First-principles data

- Si-Mg-O-N glass (cation ratio Si:Mg = 87:13, N/(N+O) = 0.58): r2SCAN+rVV10 (remark: a learned potential made the glass; this method failed its lab check; its conductivities tend to be low) thermal conductivity at 100 K from Allen-Feldman theory 0.473 W/m-K, thermal conductivity at 150 K from Allen-Feldman theory 0.737 W/m-K, thermal conductivity at 200 K from Allen-Feldman theory 0.935 W/m-K, thermal conductivity at 250 K from Allen-Feldman theory 1.08 W/m-K, thermal conductivity at 400 K from Allen-Feldman theory 1.34 W/m-K, thermal conductivity at 500 K from Allen-Feldman theory 1.44 W/m-K
- GeNbSiOx glass (Ge:Nb:Si = 44:32:24): r2SCAN+rVV10 (remark: a learned potential made the glass; the cells have voids; this method failed its lab check; its conductivities tend to be low) thermal conductivity at 100 K from Allen-Feldman theory 0.360 W/m-K, thermal conductivity at 150 K from Allen-Feldman theory 0.460 W/m-K, thermal conductivity at 200 K from Allen-Feldman theory 0.525 W/m-K, thermal conductivity at 250 K from Allen-Feldman theory 0.571 W/m-K, thermal conductivity at 400 K from Allen-Feldman theory 0.653 W/m-K, thermal conductivity at 500 K from Allen-Feldman theory 0.682 W/m-K
- HfAlZrOx glass (Hf:Al:Zr = 64:18:18): r2SCAN+rVV10 (remark: a learned potential made the glass; this method failed its lab check; its conductivities tend to be low) thermal conductivity at 100 K from Allen-Feldman theory 0.404 W/m-K, thermal conductivity at 150 K from Allen-Feldman theory 0.573 W/m-K, thermal conductivity at 200 K from Allen-Feldman theory 0.705 W/m-K, thermal conductivity at 250 K from Allen-Feldman theory 0.802 W/m-K, thermal conductivity at 400 K from Allen-Feldman theory 0.962 W/m-K, thermal conductivity at 500 K from Allen-Feldman theory 1.01 W/m-K
- TaSiOx glass (Ta:Si = 55:45): r2SCAN+rVV10 (remark: a learned potential made the glass; this method failed its lab check; its conductivities tend to be low) thermal conductivity at 600 K from Allen-Feldman theory 0.750 W/m-K
- Ga–Ge–Se glass (15 at.% Ga, 20 at.% Ge and 65 at.% Se): r2SCAN+rVV10 (remark: a learned potential made the glass; this method failed its lab check; its conductivities tend to be low) thermal conductivity at 100 K from Allen-Feldman theory 0.152 W/m-K, thermal conductivity at 150 K from Allen-Feldman theory 0.164 W/m-K, thermal conductivity at 200 K from Allen-Feldman theory 0.170 W/m-K, thermal conductivity at 250 K from Allen-Feldman theory 0.173 W/m-K, thermal conductivity at 400 K from Allen-Feldman theory 0.176 W/m-K, thermal conductivity at 500 K from Allen-Feldman theory 0.177 W/m-K
- amorphous Hf78Sc22 oxide: r2SCAN+rVV10 (remark: a learned potential made the glass; this method failed its lab check; its conductivities tend to be low) thermal conductivity at 100 K from Allen-Feldman theory 0.401 W/m-K, thermal conductivity at 150 K from Allen-Feldman theory 0.566 W/m-K, thermal conductivity at 200 K from Allen-Feldman theory 0.692 W/m-K, thermal conductivity at 250 K from Allen-Feldman theory 0.783 W/m-K, thermal conductivity at 400 K from Allen-Feldman theory 0.930 W/m-K, thermal conductivity at 500 K from Allen-Feldman theory 0.975 W/m-K
- Ge–Te–Se glass (31 at.% Ge, 48 at.% Te and 21 at.% Se): r2SCAN+rVV10 (remark: a learned potential made the glass; this method failed its lab check; its conductivities tend to be low) thermal conductivity at 100 K from Allen-Feldman theory 0.118 W/m-K, thermal conductivity at 150 K from Allen-Feldman theory 0.122 W/m-K, thermal conductivity at 200 K from Allen-Feldman theory 0.124 W/m-K, thermal conductivity at 250 K from Allen-Feldman theory 0.125 W/m-K, thermal conductivity at 400 K from Allen-Feldman theory 0.126 W/m-K, thermal conductivity at 500 K from Allen-Feldman theory 0.126 W/m-K
- amorphous Hf54Mg38Sr8 oxynitride with 6% N: r2SCAN+rVV10 (remark: a learned potential made the glass; this method failed its lab check; its conductivities tend to be low) thermal conductivity at 100 K from Allen-Feldman theory 0.391 W/m-K, thermal conductivity at 150 K from Allen-Feldman theory 0.551 W/m-K, thermal conductivity at 200 K from Allen-Feldman theory 0.671 W/m-K, thermal conductivity at 250 K from Allen-Feldman theory 0.756 W/m-K, thermal conductivity at 400 K from Allen-Feldman theory 0.891 W/m-K, thermal conductivity at 500 K from Allen-Feldman theory 0.931 W/m-K
- Ge–Sb–Te glass (32 at.% Ge, 33 at.% Sb and 35 at.% Te): r2SCAN+rVV10 (remark: a learned potential made the glass; this method failed its lab check; its conductivities tend to be low) thermal conductivity at 100 K from Allen-Feldman theory 0.149 W/m-K, thermal conductivity at 150 K from Allen-Feldman theory 0.155 W/m-K, thermal conductivity at 200 K from Allen-Feldman theory 0.158 W/m-K, thermal conductivity at 250 K from Allen-Feldman theory 0.159 W/m-K, thermal conductivity at 400 K from Allen-Feldman theory 0.160 W/m-K, thermal conductivity at 500 K from Allen-Feldman theory 0.160 W/m-K
- Ge–As–Te–Se glass (30 at.% Ge, 30 at.% As, 28 at.% Te and 12 at.% Se): r2SCAN+rVV10 (remark: a learned potential made the glass; this method failed its lab check; its conductivities tend to be low) thermal conductivity at 600 K from Allen-Feldman theory 0.151 W/m-K
- amorphous Sb29Te71: r2SCAN+rVV10 (remark: a learned potential made the glass; this method failed its lab check; its conductivities tend to be low) thermal conductivity at 100 K from Allen-Feldman theory 0.146 W/m-K, thermal conductivity at 150 K from Allen-Feldman theory 0.152 W/m-K, thermal conductivity at 200 K from Allen-Feldman theory 0.154 W/m-K, thermal conductivity at 250 K from Allen-Feldman theory 0.156 W/m-K, thermal conductivity at 400 K from Allen-Feldman theory 0.157 W/m-K, thermal conductivity at 500 K from Allen-Feldman theory 0.157 W/m-K
- amorphous As50In10Ge8Se32: r2SCAN+rVV10 (remark: a learned potential made the glass; this method failed its lab check; its conductivities tend to be low) thermal conductivity at 100 K from Allen-Feldman theory 0.158 W/m-K, thermal conductivity at 150 K from Allen-Feldman theory 0.168 W/m-K, thermal conductivity at 200 K from Allen-Feldman theory 0.173 W/m-K, thermal conductivity at 250 K from Allen-Feldman theory 0.175 W/m-K, thermal conductivity at 400 K from Allen-Feldman theory 0.178 W/m-K, thermal conductivity at 500 K from Allen-Feldman theory 0.178 W/m-K
- amorphous Ga79Si21 oxide: r2SCAN+rVV10 (remark: a learned potential made the glass; this method failed its lab check; its conductivities tend to be low) thermal conductivity at 100 K from Allen-Feldman theory 0.430 W/m-K, thermal conductivity at 150 K from Allen-Feldman theory 0.569 W/m-K, thermal conductivity at 200 K from Allen-Feldman theory 0.658 W/m-K, thermal conductivity at 250 K from Allen-Feldman theory 0.720 W/m-K, thermal conductivity at 400 K from Allen-Feldman theory 0.819 W/m-K, thermal conductivity at 500 K from Allen-Feldman theory 0.850 W/m-K
- B₀.₇₆₈C₀.₀₈₅N₀.₁₄₆:H glass (18 at.% H, density 1.759 g/cm³): r2SCAN+rVV10 (remark: a learned potential made the glass; this method failed its lab check; its conductivities tend to be low) thermal conductivity at 100 K from Allen-Feldman theory 0.332 W/m-K, thermal conductivity at 150 K from Allen-Feldman theory 0.537 W/m-K, thermal conductivity at 200 K from Allen-Feldman theory 0.721 W/m-K, thermal conductivity at 250 K from Allen-Feldman theory 0.874 W/m-K, thermal conductivity at 400 K from Allen-Feldman theory 1.17 W/m-K, thermal conductivity at 500 K from Allen-Feldman theory 1.28 W/m-K
- TaAlZrHfOx glass (Ta:Al:Zr:Hf = 43:23:18:16): r2SCAN+rVV10 (remark: a learned potential made the glass; this method failed its lab check; its conductivities tend to be low) thermal conductivity at 100 K from Allen-Feldman theory 0.356 W/m-K, thermal conductivity at 150 K from Allen-Feldman theory 0.498 W/m-K, thermal conductivity at 200 K from Allen-Feldman theory 0.607 W/m-K, thermal conductivity at 250 K from Allen-Feldman theory 0.689 W/m-K, thermal conductivity at 400 K from Allen-Feldman theory 0.828 W/m-K, thermal conductivity at 500 K from Allen-Feldman theory 0.874 W/m-K
- TaPbOx glass (Ta:Pb = 80:20): r2SCAN+rVV10 (remark: a learned potential made the glass; this method failed its lab check; its conductivities tend to be low) thermal conductivity at 100 K from Allen-Feldman theory 0.310 W/m-K, thermal conductivity at 150 K from Allen-Feldman theory 0.412 W/m-K, thermal conductivity at 200 K from Allen-Feldman theory 0.486 W/m-K, thermal conductivity at 250 K from Allen-Feldman theory 0.540 W/m-K, thermal conductivity at 400 K from Allen-Feldman theory 0.632 W/m-K, thermal conductivity at 500 K from Allen-Feldman theory 0.662 W/m-K